{"compound": "rhombohedral LaCaNSe", "space_group": "R3m", "system": "temperature: 300", "method": "Boltzmann equation in PET-MAD, on a structure that the potential relaxed and DFT didn't", "κC/(κP + κC) at 300 K (phonon BTE, ML potential) [%]": 3, "MLIP-BTE ratio of four-phonon to total scattering for heat-conducting modes at T = 300 K [%]": 10, "κ-weighted median phonon MFP (MLIP, BTE, 300 K) [nm]": 18.3}
{"compound": "tetragonal InKSe₂", "space_group": "I-42d", "method": "r²SCAN", "net spin moment [μB/atom]": 0.00}
{"compound": "Na3Al3(BO3)4", "space_group": "I-43d", "method": "r²SCAN", "volume per atom [A^3/atom]": 12.3}
{"compound": "Pb2CdWO6", "space_group": "R3", "method": "r²SCAN", "calculated density [g cm⁻³]": 9.45, "decomposition energy ΔEd (compound minus competing phases) [meV per atom]": 11, "energy of cohesion [eV atom⁻¹]": 4.91}
{"compound": "tetragonal ZnIr₄FeTi₂", "space_group": "P4/mmm", "method": "r²SCAN", "shear modulus G [GPa]": 84, "modulus of elasticity [GPa]": 225}
{"compound": "tetragonal Ra₂IBrF₂", "space_group": "P4mm", "method": "r²SCAN", "net spin moment [μB/atom]": 0.00}
{"compound": "tetragonal Ru₂ScSi₂", "space_group": "I4/mmm", "method": "r²SCAN", "formation energy per atom [eV atom⁻¹]": -0.85}
{"compound": "Ni2Ga2N", "space_group": "P4/mmm", "system": "on the lattice of Ni2Fe2N", "method": "GGA-PBEsol", "calculated bandgap energy [eV]": 0.00}
{"compound": "triclinic Ni₇Co₂Hf₅Sc₅", "space_group": "P1", "method": "r²SCAN", "net spin moment [μB/atom]": 0.07}
{"compound": "NiB", "space_group": "Cmcm", "method": "GGA-PBE", "lattice constant a [Å]": 2.948, "unit cell dimension b [Å]": 7.368, "lattice parameter c [Å]": 2.982, "experiment": "a = 2.93 Å (oC8, on the paper's own axes)"}
{"compound": "cubic Na3SbSe4", "space_group": "I-43m", "method": "r²SCAN", "optical permittivity ε_opt": 5.45}
{"compound": "antiperovskite InTi₃C", "system": "on the lattice of Ti3AlC", "method": "GGA-PBEsol", "lowest optical phonon frequency at Γ (imaginary shown as negative) [1/cm]": 177.7, "electron-phonon coupling parameter": 0.259, "300 K electron mean free path [nm]": 4.351}
{"compound": "RbGaS2", "space_group": "C2/c", "method": "r2SCAN+rVV10", "volume per atom [A^3/atom]": 27.8}
{"compound": "rhombohedral ThCa₂Sb₂I₂", "space_group": "R-3m", "system": "carriers: electrons", "method": "a calculation of masses (PBEsol's bands fitted to HSE06's, without spin-orbit coupling)", "minimum same-k energy spacing from the lowest conduction band to the next near the conduction band minimum in HSE06 [eV]": 1.51, "min[E_CB2(k) − E_CB1(k)] for k near the CBM (HSE06, up to 5 eV) [eV]": 1.51}
{"compound": "monoclinic Zn₃K₂Si₂Se₈", "space_group": "C2", "method": "r2SCAN+rVV10", "net spin moment [μB/atom]": 0.00}
{"compound": "orthorhombic NiFeSr₂O₅", "space_group": "Fmm2", "method": "PBE+U", "largest atomic spin magnetic moment [μ_B]": 4.180}